{"compound": "Ba3Zn2Ga4", "space_group": "P-6m2", "method": "r2SCAN meta-GGA", "formation energy [eV atom⁻¹]": -0.45}
{"compound": "MgIrO4", "space_group": "Cmmm, no. 65", "method": "PBE0", "formation energy [eV atom⁻¹]": -1.25}
{"compound": "Cu3Si (tricopper silicide)", "space_group": "Pm-3m, no. 221", "system": "(1 1 1) surface, terminated by Cu3Si over Cu3Si", "method": "r2SCAN meta-GGA", "vacuum work function [eV]": 4.93}
{"compound": "CsAc(CO3)2", "space_group": "C2/c, no. 15", "method": "r2SCAN meta-GGA", "electric field gradient Vzz at Cs [×10²¹ V/m²]": -3.50, "(Vxx − Vyy)/Vzz at the Cs site": 0.80, "absolute value of the nuclear quadrupole coupling constant of cesium [MHz]": 0.291, "highest Cs NQR frequency [MHz]": 0.058, "electric field gradient Vzz at Ac [×10²¹ V/m²]": -14.2, "(Vxx − Vyy)/Vzz at the Ac site": 0.83}